NiPt (space group P-6m2) | DFT-PBEsol | magnetic moment 1.07 μB/formula unit
Zr3MgCeN6 (space group R3m) | DFT-r2SCAN | total magnetic moment 0.00 μB per formula unit